Calculated properties

r2SCAN predicts that AuMoN (P-3) has a net spin moment of 0.0 μB per atom.
r2SCAN+U gives triclinic F6MoSn (P-1) a net spin moment of 0.0 μB per atom.
r2SCAN gives D019 GaMn3 a net spin moment of 1.0 μB per atom. As measured, GaMn3 (P63/mmc) has a saturation moment per atom of 0.015 μB (Ni3Sn type (D0_19), 0 K, from saturation magnetization).
r2SCAN gives SrHgAl (Imm2) a net spin moment of 0.0 μB per atom.
r2SCAN gives tetragonal Bi2O6Tl (P4_2/mnm) a net spin moment of 0.0 μB per atom.
HSE06 gives NiWO4 (P2/c) (+2% biaxial strain in the (010) plane, other dimensions held) a net spin moment of 0.3 μB per atom.
r2SCAN gives B-tantala (C2/c) a net spin moment of 0.0 μB per atom.
r2SCAN gives orthorhombic B3TaTi (Cmcm) a net spin moment of 0.0 μB per atom.
HSEsol gives a (1 0 1) slab of tetragonal CuSO4 (copper(II) sulfate) (P-42c) (3.9 Å thick film) a net spin moment of 0.2 μB per atom.
r2SCAN gives tetragonal CuFeSe2 (copper iron selenide) (P-42m) a net spin moment of 0.0 μB per atom.
r2SCAN+SOC predicts that tetragonal Br2Cl4K2Mn (I4/mmm) (+2.4% isotropic strain within the (001) plane) has a net spin moment of 0.3 μB per atom.
r2SCAN gives monoclinic CuMg9O10 (C2/m) a net spin moment of 0.0 μB per atom.
HSE06 predicts that tetragonal MgO10Ta2Ti2 (P4_2/mnm) has a net spin moment of 0.0 μB per atom.
r2SCAN+rVV10 gives trigonal BaBi4Cd2Mg3 (P-3m1) a net spin moment of 0.0 μB per atom.
r2SCAN+rVV10 predicts that trigonal BrCrTe (P3m1) has a net spin moment of 1.0 μB per atom.
HISS predicts that cubic Ga4Mn (Im-3m) (sheared by +4.5% between the [110] and [001] axes) (remark: not the ground state) has a net spin moment of 0.5 μB per atom.
r2SCAN+SOC predicts that trigonal Pt2Re2Se5Te3 (P3m1) has a net spin moment of 0.3 μB per atom.
optB86b-vdW gives TaRuSi (Pnma) a net spin moment of 0.0 μB per atom.
r2SCAN predicts that rhombohedral AlFe2Pd2 (R-3m) has a net spin moment of 1.2 μB per atom.
r2SCAN+U gives Ba2Sr2Ni8CrV7O32 (P1) a net spin moment of 0.0 μB per atom.
r2SCAN gives tetragonal CeGe2Ni2 (I4/mmm) a net spin moment of 0.0 μB per atom.
r2SCAN gives tetragonal chromium monoboride a net spin moment of 0.0 μB per atom.
PBE predicts that L12 HfRh3 has a net spin moment of 0.0 μB per atom.
PBEsol predicts that a (1 0 0) slab of tetragonal Fe3MnNi (I4mm) (9.7 Å thick film) has a net spin moment of 1.9 μB per atom.
r2SCAN+U gives cubic FeNi7O8 (Fm-3m) a net spin moment of 0.1 μB per atom.
r2SCAN gives scheelite-type lanthanum arsenate a net spin moment of 0.0 μB per atom.
r2SCAN+D3(BJ) gives rhombohedral Br6Cu2Mo (R-3) (+1.2% isotropic strain within the (0001) plane) a net spin moment of 0.2 μB per atom.
r2SCAN predicts that orthorhombic CoGdGe (Pnma) has a net spin moment of 0.0 μB per atom.
HSE06 gives triclinic NbO8Sb3 (P1) a net spin moment of 0.0 μB per atom.
r2SCAN+rVV10 predicts that hexagonal Cs3MoNb3Te8 (P6_3/mmc) has a net spin moment of 0.0 μB per atom.
r2SCAN+rVV10 predicts that monoclinic Cu3Pd9Rb8S16 (Cm) has a net spin moment of 0.0 μB per atom.
vdW-DF-cx predicts that hexagonal Nb3Se7 (P6_3/m) has a net spin moment of 0.0 μB per atom.